formula & space group & case & method & remark & result \\
\hline
olivine-type Mg₂SiSe₄ & - & Li_{Mg} center, site 4c at 0.23 0.25 0.49 & DD-RSH-CAM & further charges may be stable & ε(0/1-) − Ev 0.44 eV; Ec − ε(0/1-) 3.13 eV \\
tetragonal zinc beryllium oxide ZnBeO₂ & I4̄2d & temperature: 300, bands: hse06, carriers: electrons, doping: 18 & phonons at Γ and the response to a field (r2SCAN) & - & zero-frequency dielectric constant ε(0) given to AMSET 8.5; effective polar phonon energy 76 meV \\